Calculated properties

Task: estimate the r2SCAN result for orthorhombic Y3PdCu3 (space group Imm2, #44).
Answer: unscreened Drude plasma energy 3.84 eV, minimum unscreened plasma energy over polarizations 3.57 eV, energy of the lowest plasmon mode 6.09 eV, −ε1/ε2 at 633 nm 1.0, solar absorptance of an opaque sample 36 % and visible light transmittance of a 10 nm film 43 %